DFT results

Mn2 Ni6 Pt1 (space group C2/m) / GGA-PBEsol / unit cell volume: 204.2 Å³ / number of formula units Z: 2
Al1 C1 Mo1 Ti1 (space group P3̄m1) / r²SCAN / unit cell volume (Z = 2): 107.9 Å³
sodium ferrate(IV) (space group P1̄) / r²SCAN+U / unit cell volume: 237.8 Å³ / number of atoms in the cell: 18 / volume per atom: 13.21 Å³
Nb2VC3 (space group P-3m1) / GGA-PBEsol / unit cell volume (Z = 1): 61.66 Å³
Ge3 Zr5 (space group P6₃/mcm) / PBE0 / unit cell volume (16 atoms): 314.1 Å³ / volume per atom: 19.63 Å³
tellurium trioxide (space group R3̄c) / MACE-MPA-0 (machine-learned potential) / unit cell volume (hexagonal axes): 291.8 Å³ / number of atoms in the cell: 24
In1 Ni1 Se8 Ti4 (space group F4̄3m) / vdW-DF2 (remark: doubtful) / unit cell volume: 1346 Å³ / number of formula units Z: 4
Ba1 Mg3 O4 (space group P4/nmm) / r²SCAN / unit cell volume (Z = 10): 1007 Å³
Cu6SnWSe4S4 (space group Imm2) / optB88-vdW / unit cell volume: 705.5 Å³ / number of atoms in the cell: 32 / volume per atom: 22.05 Å³
Ag5 La4 Zn1 (space group Amm2) / r²SCAN+SOC / unit cell volume: 519.3 Å³ / number of formula units Z: 2 / volume per atom: 25.97 Å³
Cu7 Fr1 (space group C2/m) / r²SCAN+rVV10 / unit cell volume: 1485 Å³ / number of formula units Z: 8
Bi3 O2 Sr7 (space group I4/mmm) / r²SCAN / unit cell volume (Z = 2): 728.8 Å³
Ru5Rh3 (space group Pmm2) / r²SCAN / unit cell volume: 108.6 Å³ / number of atoms in the cell: 8 / volume per atom: 13.57 Å³
fluorite-type CoSi2 (space group Fm-3m) / GGA-PBE / unit cell volume: 153.9 Å³ / number of atoms in the cell: 12
Cl6 Ge1 Li1 Na1 Pb1 (space group R3) / GGA-PBEsol / unit cell volume (hexagonal axes, 30 atoms): 758.2 Å³
Hf1 O8 Si3 (space group Immm) / MACE-MPA-0+D3(BJ) (machine-learned potential) / unit cell volume (Z = 2): 216.5 Å³ / volume per atom: 9.020 Å³
Ga4 In1 N5 (space group R3̄m) / MACE-MPA-0 (machine-learned potential) / unit cell volume (hexagonal axes, 30 atoms): 310.2 Å³ / volume per atom: 10.34 Å³
Sn2MoO7 (space group P1) / r²SCAN+rVV10 / unit cell volume: 961.6 Å³ / number of atoms in the cell: 80 / volume per atom: 12.02 Å³
C₄H₄AlI₃N₂ (space group P1̄) / r²SCAN+D3(BJ) / unit cell volume (Z = 2): 545.4 Å³
Al2 P1 Sb1 (space group R3m) / revTPSS / unit cell volume (hexagonal axes): 297.1 Å³ / number of formula units Z: 3
Al1 Ga1 Li2 S1 Se3 (space group P1) / r²SCAN / unit cell volume: 178.6 Å³ / number of atoms in the cell: 8
Na2MgPb (space group P63/mmc) / optB86b-vdW / unit cell volume (Z = 2): 228.2 Å³
La2 Mg1 O6 Si1 (space group R3̄) / TM / unit cell volume (hexagonal axes, Z = 3): 330.5 Å³
Al1 In2 N3 (space group Cm) / SevenNet-0 (machine-learned potential) / unit cell volume (Z = 4): 338.6 Å³